Task: estimate the r2SCAN result for Ca6Ag5Si (Cmmm).
Answer: convex hull distance ΔE_hull 42 meV/atom, cohesive energy (E_coh) 2.94 eV per atom, total DOS at the Fermi energy 0.53 per eV per atom, bare electronic specific heat coefficient γ 15.0 mJ/(mol K²) and crystallographic density Dx 4.54 g cm⁻³

Task: estimate the r2SCAN result for Ca5Pd2Ge (I4/mcm, no. 140).
Answer: convex hull distance ΔE_hull 29 meV/atom, cohesive energy (E_coh) 3.44 eV per atom, total DOS at the Fermi energy 0.51 per eV per atom, bare electronic specific heat coefficient γ 9.68 mJ/(mol K²) and crystallographic density Dx 3.81 g cm⁻³

Task: estimate the r2SCAN result for BaSrMg2Ge2 (P4mm).
Answer: convex hull distance ΔE_hull 8 meV/atom, cohesive energy (E_coh) 3.14 eV per atom, total DOS at the Fermi energy 0.05 per eV per atom, bare electronic specific heat coefficient γ 0.72 mJ/(mol K²) and crystallographic density Dx 4.20 g cm⁻³

Q: What does r2SCAN, quasi-harmonic to first order, at constant pressure, with the electrons' part, if any give for β-Ga2O3 (C2/m, no. 12)?
A: The heat capacity at constant pressure at 300 K (r2SCAN) is 92.0 J/(mol K).
As measured, it has a heat capacity of 22.433 cal/(mol K) (298 K).

Task: estimate the a learned potential, harmonic, at constant volume, without any electrons' part, on a structure that the potential relaxed and DFT didn't result for GdCuGe24Si32P5H (P1) (element: Gd).
Answer: harmonic heat capacity at 298 K by a learned potential 1338 J/(mol K)

Task: estimate the r2SCAN result for LaEuPd4Si4 (P4/mmm, no. 123).
Answer: convex hull distance ΔE_hull 2 meV/atom, cohesive energy (E_coh) 5.02 eV per atom, total DOS at the Fermi energy 0.64 per eV per atom, bare electronic specific heat coefficient γ 15.0 mJ/(mol K²) and crystallographic density Dx 7.63 g cm⁻³

Task: estimate the PBEsol+DMFT result for VPd3 (Pm-3m, no. 221) ((001) biaxial strain, ε = -0.5%).
Answer: Sommerfeld coefficient γ 72.16 mJ/(mol K²)

Q: What does r2SCAN give for Zr2Fe3Si4 (Cmce, no. 64)?
A: The convex hull distance ΔE_hull is 45 meV/atom, the cohesive energy (E_coh) is 5.45 eV per atom, the total DOS at the Fermi energy is 0.42 per eV per atom, the bare electronic specific heat coefficient γ is 8.82 mJ/(mol K²) and the crystallographic density Dx is 6.17 g cm⁻³.

Task: estimate the r2SCAN result for MgV2O6 (C2/c, no. 15).
Answer: 50 K vibrational entropy 12.6 J/(mol K), 100 K vibrational entropy 42.3 J/(mol K), 200 K vibrational entropy 110.7 J/(mol K), 298 K vibrational entropy 168.3 J/(mol K), 600 K vibrational entropy 297.0 J/(mol K) and 1000 K vibrational entropy 403.2 J/(mol K)
In the lab, MgV2O6 (C2/m) shows a standard entropy of 161 J/(mol K) (298 K).

Task: estimate the r2SCAN result for La2NiZn3Ge4 (P-4m2).
Answer: convex hull distance ΔE_hull 63 meV/atom, cohesive energy (E_coh) 3.80 eV per atom, total DOS at the Fermi energy 0.33 per eV per atom, bare electronic specific heat coefficient γ 7.7 mJ/(mol K²) and crystallographic density Dx 7.19 g cm⁻³

Task: estimate the PBEsol+DMFT result for TaTiCo4Al4 (Cmmm, no. 65).
Answer: Sommerfeld coefficient γ 90.69 mJ/(mol K²)

Task: estimate the r2SCAN, harmonic result for LaNiZn (P-62m, no. 189).
Answer: first phonon band gap edge ratio from r2SCAN (upper/lower, 1 when there is no gap) 1.22, zero-point energy EZP from r2SCAN phonons 19.5 meV/atom and vibrational entropy S_vib at 298 K (r2SCAN) 132.3 J/(mol K)

Task: estimate the r2SCAN result for RhCuGa2 (I-4m2, no. 119).
Answer: convex hull distance ΔE_hull 55 meV/atom, cohesive energy (E_coh) 4.16 eV per atom, total DOS at the Fermi energy 0.23 per eV per atom, bare electronic specific heat coefficient γ 2.12 mJ/(mol K²) and crystallographic density Dx 9.45 g cm⁻³

Q: What does r2SCAN+rVV10 give for Tl2TeI2Cl4 (I4/m, no. 87)?
A: The heat capacity Cv at 50 K is 134.1 J/(mol K), the heat capacity Cv at 100 K is 183.6 J/(mol K), the heat capacity Cv at 200 K is 211.5 J/(mol K), the heat capacity Cv at 298 K is 218.7 J/(mol K), the heat capacity Cv at 600 K is 223.2 J/(mol K) and the heat capacity Cv at 1000 K is 224.1 J/(mol K).

Task: estimate the r2SCAN result for Y2Cu2In3 (C2/m).
Answer: convex hull distance ΔE_hull 64 meV/atom, cohesive energy (E_coh) 3.74 eV per atom, total DOS at the Fermi energy 0.35 per eV per atom, bare electronic specific heat coefficient γ 5.88 mJ/(mol K²) and crystallographic density Dx 7.21 g cm⁻³

Q: What does r2SCAN give for BaFe2AsN2 (P21/m)?
A: The convex hull distance ΔE_hull is 72 meV/atom, the cohesive energy (E_coh) is 4.46 eV per atom, the total DOS at the Fermi energy is 0.35 per eV per atom, the bare electronic specific heat coefficient γ is 4.98 mJ/(mol K²) and the crystallographic density Dx is 5.37 g cm⁻³.